First-principles data

tetragonal Ga1 Ge2 Li1 N4 (I-4, no. 82) by r2SCAN+rVV10 → frequency of ¹⁴N's highest NQR line 2.353 MHz
orthorhombic SbSBr (antimony sulfide bromide) (Pnma, no. 62) by r2SCAN+D4 → density 4.76 g/cm³, energy above competing phases -40 meV/atom; vs lab value: density = 4.94 g/cm³ (298 K, X-ray)
rhombohedral Al1 Ga1 P2 (R3m, no. 160) by PW91 → hole mass (harmonic mean over directions) 0.249 m_e
hexagonal Cs1 Lu1 O2 (P6<sub>3</sub>/mmc, no. 194) by r2SCAN → density 8.00 g/cm³, energy above competing phases 5 meV/atom, cohesive energy 5.54 eV/atom; vs lab value: Cs1 Lu1 O2 (phase not stated): density = 7.8 g/cm³